Simulation summary

According to r2SCAN+rVV10, Li2Pb2STeF2 in #99 has a cell volume V (8 atoms) of 156.6 Å³ and a volume per atom of 19.58 Å³. At the HSE level, Pt6SnPb5 in R32 shows a cell volume V (hexagonal axes, Z = 3) of 781.6 Å³. At the LDA level, RhNaK2F6 in #225 shows a cell volume V (Z = 4) of 543.4 Å³. According to MACE-MPA-0+D3(BJ) (machine-learned potential), Bi5SbS2Te7 in #8 has a cell volume V of 955.1 Å³ and a number of formula units Z of 2. According to r²SCAN, LiScMg7Zn in P4/nmm has a cell volume V of 422.8 Å³ and a number of formula units Z of 2. At the HSE level, Ga2InZnBa in #44 shows a cell volume V of 241.3 Å³, a number of formula units Z of 2 and a volume per atom of 24.13 Å³. At the GGA-PBEsol level, Ni12PtFeMn2 in #47 shows a cell volume V of 176.0 Å³, a number of atoms in the cell of 16 and a volume per atom of 11.00 Å³. According to r²SCAN, Zn3Au2Na in #191 has a cell volume V of 331.2 Å³ and a number of atoms in the cell of 18. At the r2SCAN+rVV10 level, Sn2GaCuEu2 in #156 shows a cell volume V (Z = 1) of 147.0 Å³. According to r²SCAN, InNbTaC in #164 has a cell volume V of 125.3 Å³ and a number of formula units Z of 2. According to GGA-PBEsol, Al5Mn2Sc in #139 has a cell volume V (Z = 2) of 237.5 Å³ and a volume per atom of 14.85 Å³. At the GGA-PBEsol level, Ge3Sb4 in #159 shows a cell volume V of 848.4 Å³ and a number of atoms in the cell of 28. At the RPBE level, CuCo2 in #123 shows a cell volume V (3 atoms) of 42.81 Å³. According to PET-OMat-S (machine-learned potential), NbTa2N3 in #44 has a cell volume V of 264.2 Å³ and a number of atoms in the cell of 24. According to r²SCAN, Co4MnTh in #187 has a cell volume V of 88.44 Å³, a number of atoms in the cell of 6 and a volume per atom of 14.74 Å³. According to EAM (force field), Al3CuNiPt in #156 has a cell volume V (6 atoms) of 82.06 Å³. According to r²SCAN, SnZnAg2Te4 in #82 has a cell volume V (Z = 2) of 515.0 Å³. According to r²SCAN, Ga3Ni2Co2Mg in #129 has a cell volume V of 194.4 Å³ and a number of atoms in the cell of 16. According to GGA-PBE, CuSrSb2 in #129 has a cell volume V of 213.3 Å³ and a number of formula units Z of 2. According to LDA, ordered Cd0.5Zn0.5Te in #164 has a cell volume V of 228.9 Å³, a number of atoms in the cell of 8 and a volume per atom of 28.61 Å³. At the GGA-PBEsol level, HfSiO4 in #109 shows a cell volume V (Z = 4) of 243.0 Å³. At the SevenNet-l3i5 (machine-learned potential) level, Ni3Co3Cu2 in #99 shows a cell volume V of 88.58 Å³, a number of formula units Z of 1 and a volume per atom of 11.07 Å³. According to SevenNet-l3i5 (machine-learned potential), SnAl2CdO6 in #187 has a cell volume V of 126.7 Å³ and a number of formula units Z of 1. According to r²SCAN, Al2MoTi3 in #65 has a cell volume V (Z = 4) of 383.6 Å³. According to r2SCAN+rVV10, Sn8TiHg7Ag16Se8S24 in #8 has a cell volume V (128 atoms) of 3196 Å³ and a volume per atom of 24.97 Å³. According to r2SCAN+D3(BJ), C10H8Br2F2Sb2Pt in #2 has a cell volume V (25 atoms) of 337.0 Å³ and a volume per atom of 13.48 Å³. At the PET-MAD-S 1.6 (machine-learned potential) level, YMg4Ba in #187 shows a cell volume V of 360.0 Å³ and a number of formula units Z of 2. At the GGA-PBEsol level, KHBrI in #6 shows a cell volume V of 148.8 Å³, a number of formula units Z of 1 and a volume per atom of 37.21 Å³. According to GGA-PBEsol, Pt10NbTi in #12 has a cell volume V of 361.4 Å³, a number of formula units Z of 2 and a volume per atom of 15.06 Å³. At the GGA-PBEsol level, β-TiAl2O5 in #63 shows a cell volume V (Z = 4) of 325.7 Å³. According to SevenNet-l3i5 (machine-learned potential), Ni5PdFe3Mn in #25 has a cell volume V of 117.5 Å³ and a number of formula units Z of 1. At the r2SCAN+rVV10 level, NaAgPb2I6 in R3 shows a cell volume V (hexagonal axes, 30 atoms) of 1158 Å³.